Y2RhIr3Si4 (space group P-4m2) | r2SCAN | bulk modulus K 182 GPa
Fe3Al2Si3O12 (space group Cc) | r2SCAN+U | bulk modulus K 180 GPa [lab value: Fe3Al2Si3O12 (almandine garnet, Ia-3d): bulk modulus 168.3 GPa (powder, 298 K, isothermal, K0' fixed at 4, X-ray compression)]
La6TeO12 (space group R-3) | r2SCAN | bulk modulus K 129 GPa
B2 HfRu (space group Pm-3m) | PBEsol | bulk modulus K 217 GPa
Ca2Ba2SbAsO (space group I4mm) | r2SCAN+rVV10 | bulk modulus K 48 GPa
Ga5ZnTi4 (space group P4/m) | r2SCAN | bulk modulus K 119 GPa
CaHfPt2 (space group P4/mmm) | r2SCAN | bulk modulus K 107 GPa
Cs2UCl6 (cesium hexachlorouranate(IV)) (space group P-3m1) | r2SCAN+U | bulk modulus K 14 GPa